Computed values

Formula  Space group  Method  Remark  Magnetic moment per formula unit [μB]
ScTiAs  P4/nmm, tetragonal  r2SCAN  the magnetic order is undecided  0.00
L12 Zr3Al  -  r2SCAN  -  0.00
Ti6Ge2C  P-3m1, trigonal  r2SCAN  -  0.00
Ti2BN  P-3m1, trigonal  r2SCAN  the magnetic order is undecided  0.30
Sc4Rh7Ge6  Im-3m, cubic  r2SCAN  -  0.00
CaMgMnBi2  P-3m1, trigonal  HSE06  -  0.00
Cd3AsI3  Pmm2  r2SCAN+rVV10  -  0.00
CrMnO4  Cmcm, orthorhombic  PBEsol+U  not the ground state  5.00
Th2Pd2In  P4/mbm  r2SCAN  -  0.00
Ag2SrSiS4  I-42m, tetragonal  PBE  -  0.00
Pb2FeNbO6  P4/mmm  r2SCAN  not the ground state  4.83
cobalt disulfide  Pa-3, cubic  BEEF-vdW  -  1.00